Computed values

At the r2SCAN+D3(BJ)-ATM level, tetragonal Ca2ClFAt2 in P-4m2 shows a unit cell volume of 173.8 Å³, a number of atoms in the cell of 6 and a volume per atom of 28.97 Å³.
At the r2SCAN level, triclinic TaV2Mo6 in P-1 shows a unit cell volume of 138.1 Å³ and a number of atoms in the cell of 9.
At the r2SCAN level, monoclinic Ga3AlO3 in C2/m shows a unit cell volume of 1785 Å³, a number of atoms in the cell of 140 and a volume per atom of 12.75 Å³.
At the PET-OMAD-S (machine-learned potential) level, tetragonal Hf2N (dihafnium nitride) in P42/mnm shows a unit cell volume (6 atoms) of 90.61 Å³ and a volume per atom of 15.10 Å³.
According to r2SCAN, monoclinic La4SbTe3 in C2/m has a unit cell volume of 552.6 Å³ and a number of formula units Z of 2.
According to BEEF-vdW, hexagonal PbSe (lead(II) selenide) in P63mc (remark: doubtful: it relaxed to a cell whose proportions differ from the given one's by over 8%) has a unit cell volume (Z = 4) of 292.8 Å³.
According to r2SCAN, monoclinic KAg3Se2 in C2/m has a unit cell volume (24 atoms) of 580.3 Å³ and a volume per atom of 24.18 Å³.
At the r2SCAN+rVV10 level, Ta3VS6 in P6322 shows a unit cell volume (Z = 2) of 348.0 Å³.